tetragonal GaMoO4 in I41md | r2SCAN+U and HSE06 (remark: signs depend on the cell's orientation) | piezoelectric strain constant d15: 0.6 pC/N | piezoelectric strain constant d31: 1.3 pC/N | piezoelectric strain constant d33: -7.4 pC/N
triclinic MgV5O12 in P1 | r2SCAN+U and HSE06 (remark: signs depend on the cell's orientation) | piezoelectric strain constant d21: 0.6 pC/N | piezoelectric strain constant d22: 1.5 pC/N | piezoelectric strain constant d23: -1.9 pC/N | piezoelectric strain constant d24: 3.2 pC/N | piezoelectric strain constant d25: -1.6 pC/N | piezoelectric strain constant d26: 0.9 pC/N
orthorhombic Sr2MnAs2 in Cmc21 | r2SCAN+rVV10 and HSE06 (remark: signs depend on the cell's orientation) | piezoelectric strain constant d15: -1.9 pC/N | piezoelectric strain constant d24: -14.9 pC/N | piezoelectric strain constant d31: 0.1 pC/N | piezoelectric strain constant d32: -12.3 pC/N | piezoelectric strain constant d33: 14.2 pC/N
triclinic ZnInAlTeSe3 in P1 | r2SCAN+rVV10 and r2SCAN (remark: signs depend on the cell's orientation) | piezoelectric strain constant d21: -0.1 pC/N | piezoelectric strain constant d22: -0.6 pC/N | piezoelectric strain constant d23: 1.0 pC/N | piezoelectric strain constant d24: 0.7 pC/N | piezoelectric strain constant d25: 4.7 pC/N | piezoelectric strain constant d26: -0.6 pC/N
AgGaSiS4 in I-4 | r²SCAN (remark: signs depend on the cell's orientation) | piezoelectric strain constant d14: -6.0 pC/N | piezoelectric strain constant d15: -5.9 pC/N | piezoelectric strain constant d31: -0.2 pC/N | piezoelectric strain constant d36: -8.9 pC/N
triclinic Cu5Sc5O13 in P1 | PBEsol+U (remark: signs depend on the cell's orientation) | piezoelectric strain constant d11: -3.1 pC/N | piezoelectric strain constant d12: 4.5 pC/N | piezoelectric strain constant d13: 4.7 pC/N | piezoelectric strain constant d14: -2.0 pC/N | piezoelectric strain constant d15: 4.8 pC/N | piezoelectric strain constant d16: -7.6 pC/N
InAlAs2 in R3m | r2SCAN+rVV10 and r2SCAN (remark: signs depend on the cell's orientation) | piezoelectric strain constant d15: 1.2 pC/N | piezoelectric strain constant d22: 0.3 pC/N | piezoelectric strain constant d31: 0.1 pC/N | piezoelectric strain constant d33: -0.2 pC/N
phase III nitrate of potash | r²SCAN (remark: signs depend on the cell's orientation) | piezoelectric strain constant d15: 15.1 pC/N | piezoelectric strain constant d22: -1.7 pC/N | piezoelectric strain constant d31: 4.1 pC/N | piezoelectric strain constant d33: -26.0 pC/N
monoclinic Ag2CdGeTe2Se2 in C2 | r2SCAN+rVV10 and r2SCAN (remark: signs depend on the cell's orientation) | piezoelectric strain constant d14: -4.8 pC/N | piezoelectric strain constant d16: 8.7 pC/N | piezoelectric strain constant d21: 6.0 pC/N | piezoelectric strain constant d22: 1.9 pC/N | piezoelectric strain constant d23: -6.1 pC/N | piezoelectric strain constant d25: -1.2 pC/N
CsBiNb2O7 in Pmc21 | r²SCAN (remark: signs depend on the cell's orientation) | piezoelectric strain constant d15: 1.8 pC/N | piezoelectric strain constant d24: 34.0 pC/N | piezoelectric strain constant d31: -6.1 pC/N | piezoelectric strain constant d32: 6.9 pC/N | piezoelectric strain constant d33: 12.5 pC/N
Ag2InGaS4 in I-4 | r²SCAN (remark: signs depend on the cell's orientation) | piezoelectric strain constant d14: 16.0 pC/N | piezoelectric strain constant d15: -0.9 pC/N | piezoelectric strain constant d31: -1.7 pC/N | piezoelectric strain constant d36: 7.5 pC/N
monoclinic Ga2Se2S in Cc | r²SCAN (remark: signs depend on the cell's orientation) | piezoelectric strain constant d31: -2.0 pC/N | piezoelectric strain constant d32: -0.2 pC/N | piezoelectric strain constant d33: 1.2 pC/N | piezoelectric strain constant d35: -4.7 pC/N
Li3VO4·8H2O in P1 | r2SCAN+rVV10 and r2SCAN (remark: signs depend on the cell's orientation) | piezoelectric strain constant d11: 1.2 pC/N | piezoelectric strain constant d12: 0.3 pC/N | piezoelectric strain constant d13: 1.3 pC/N | piezoelectric strain constant d14: -1.5 pC/N | piezoelectric strain constant d15: -8.2 pC/N | piezoelectric strain constant d16: -2.5 pC/N
LaYO2(O2) in Cm | r²SCAN (remark: signs depend on the cell's orientation) | piezoelectric strain constant d31: 0.6 pC/N | piezoelectric strain constant d32: 1.0 pC/N | piezoelectric strain constant d33: -1.5 pC/N | piezoelectric strain constant d35: -1.4 pC/N
monoclinic Sr2GeSe4 in P21 | r2SCAN+rVV10 and r2SCAN (remark: signs depend on the cell's orientation) | piezoelectric strain constant d34: 2.7 pC/N | piezoelectric strain constant d36: 1.1 pC/N
Y4O(NO3)(OH)9 in P21 | r²SCAN (remark: signs depend on the cell's orientation) | piezoelectric strain constant d14: 1.4 pC/N | piezoelectric strain constant d16: -1.5 pC/N | piezoelectric strain constant d21: -0.9 pC/N | piezoelectric strain constant d22: 2.3 pC/N | piezoelectric strain constant d23: -0.7 pC/N | piezoelectric strain constant d25: 0.9 pC/N